First-principles data

- I4/mmm Sr4P2O(001) on I41/a BaWO4(001): r2SCAN+rVV10 work of separation W_sep 0.63 J/m^2, minimum interfacial distance 2.51 Å, interface dipole Δ -0.01 eV